Computed values

Fe3(O2)4(PO4)2 (P-1, No. 2) by r2SCAN+U+rVV10 -> unit-cell volume 286.4 Å³, number of atoms in the cell 21